LaRh4B4 (P42/n) was studied in r2SCAN meta-GGA, where its total magnetic moment equals 0.00 μB per formula unit. Within DFT-LDA, LaRu4P12 (Im-3) is found to have a total magnetic moment of 0.00 μB/formula unit. Within r2SCAN meta-GGA, ScTi9N9 (P-1) is found to have a net moment per formula unit of 0.00 μB. Within PW91, R-phase bismuth ferrite (remark: not the ground state) is found to have a total spin moment of 3.67 μB per formula unit. Within r2SCAN meta-GGA, ThAsTe (P4/nmm) is found to have a total spin moment per formula unit of 0.00 μB. Within r2SCAN+rVV10, CuZrTe2Cl6 (P-1) is found to have a total magnetic moment of 0.00 μB/formula unit. CaYbAs (I4/mmm) was studied in r2SCAN meta-GGA, where its net magnetic moment equals 0.07 μB per formula unit. spinel FeRh2S4 was studied in r2SCAN meta-GGA, where its total spin moment equals 0.00 μB per formula unit. InGa2Ge3 (Amm2) was studied in r2SCAN meta-GGA, where its total magnetic moment equals 0.00 μB per formula unit. Within r2SCAN meta-GGA, Ca2MnPd9 (P4/mmm) is found to have a magnetic moment of 5.19 μB per formula unit. CsCl-type thorium monoselenide was studied in r2SCAN+rVV10, where its net magnetic moment equals 0.00 μB/formula unit. Within r2SCAN meta-GGA, CaLa2IrO6 (C2/m) is found to have a net moment of 0.00 μB/formula unit. Sr2FeMnO6 (Fm-3m) was studied in GGA-PBEsol, where its net moment equals 6.83 μB/formula unit. TlAgSe2 (P-31m) was studied in DFT-LDA (remark: it relaxed far from the starting structure), where its net magnetic moment equals 0.00 μB/formula unit. Within r2SCAN meta-GGA, CaCo2SbN (Cmcm) is found to have a total spin moment of 0.00 μB/formula unit. Within r2SCAN meta-GGA, Tl2NiSi2O6 (Fdd2) (remark: another spin order may be lower) is found to have a magnetic moment of 2.00 μB per formula unit.